With HSE06+D3, we obtain for XeBr2 (I4/mmm) a mass density of 2.980 g/cc, an average distance from each atom to its closest neighbor of 2.721 Å, a length of lattice vector a of 5.854 Å, a lattice parameter c of 9.467 Å and a mean first-shell distance ⟨R⟩ for the Br site of 2.286 Å. With r2SCAN+rVV10, we obtain for I41/a CaWO4(112) on Fm-3m CaF2(111) a work of separation (WoS) of 0.927 J/m2, a closest atomic contact across the interface of 2.17 Å and an interface dipole potential step ΔV of -0.310 eV. Calculations on TiFe2Pt (P4/mmm) with r2SCAN meta-GGA yield a C_abs/V of a small sphere in water (400–700 nm) of 9.9 μm²/μm³ and a C_abs/V of a small sphere in water (700–1350 nm) of 3.2 μm²/μm³. Calculations on Li4SiGeTe6 (Pmm2) (2 + 2 superlattice) with DFT (PBEsol) yield a calculated E_gap of 0.0 eV. With r2SCAN+rVV10 with HSE06 band edges, we obtain for Fe_Be in SiS2-type BeI2 a no. of unpaired e⁻ (charge +1) of 5, a no. of unpaired e⁻ (charge 0) of 4 and a no. of unpaired e⁻ (charge -1) of 3. With r2SCAN meta-GGA, we obtain for BaCaGa2Si2 (P6_3/mmc) an unscreened Drude plasma energy of 3.32 eV, a smallest eigenvalue of the unscreened plasma frequency tensor of 2.74 eV, a lowest bulk plasmon energy of 12.17 eV, a solar absorptance of an opaque sample of 56 %, a visible light transmittance of a 10 nm film of 28 % and an energy width ΔE of the hyperbolic window of 0.00 eV. Calculations on Fe4NiIr5 (C2/m) with r2SCAN meta-GGA yield a formation enthalpy of -0.1 eV/atom. Calculations on the (001) surface plane of Ba2Gd7Sb5Te4 (I4/mmm) with r2SCAN meta-GGA yield a work function φ of 1.6 eV. With PET-OMAD-S (machine-learned potential), we obtain for YRuIr (Imma) a K_0 of 186 GPa. Calculations on CoN2 (Pa-3) with r2SCAN meta-GGA yield a G-modulus of 147 GPa and an E-modulus of 372 GPa. Calculations on Sr2Au6Ge (Fm-3m) (in the Sr2Au6Sn lattice) with MS1 yield an average DOS within approximately ±0.2 eV of the Fermi level of 0.314 states/eV per atom. With r2SCAN meta-GGA, we obtain for Ca2Pd3CuAs4 (P-4m2) a Ca 3d contribution to N(E_F) in states per eV per Ca atom of 0.16, a Pd 4d contribution to N(E_F) in states per eV per Pd atom of 0.26, a Cu 3d contribution to N(E_F) in states per eV per Cu atom of 0.14, an As 4s contribution to N(E_F) in states per eV per As atom of 0.038 and an As 4p contribution to N(E_F) in states per eV per As atom of 0.36. Calculations on the interface of GaAs0.5P0.5 with AlAs, strained to GaAs (001) with HSE06+SOC yield an E_c(AlAs) - E_c(GaAs0.5P0.5) of -0.198 eV, an E_v(GaAs0.5P0.5) - E_v(AlAs) of 0.435 eV, a calculated band gap of GaAs0.5P0.5 of 1.734 eV and a calculated band gap of AlAs of 1.971 eV. Calculations on CsInO2 (R-3m) with MACE-MPA-0 (machine-learned potential) yield a G_Hill of 38.61 GPa, an isotropic Young's modulus in the Voigt–Reuss–Hill (VRH) scheme of 99.62 GPa, an elastic constant C11 of 154.6 GPa, an elastic constant C12 of 70.58 GPa, an elastic constant C13 of 35.37 GPa and an elastic constant C33 of 130.6 GPa. With r2SCAN meta-GGA, we obtain for Gd2TiO5 (P2_1/c) (at 600 kelvin) a cutoff frequency for 50% of the phonon heat transport of 41 1/cm and a cutoff frequency for 90% of the phonon heat transport of 223 1/cm. With r2SCAN+rVV10, we obtain for a film of tetragonal CuAl2(101) on cubic MgO(100) (remark: this method failed a lab check: work of separation) a work of separation (WoS) of 0.717 J/m2.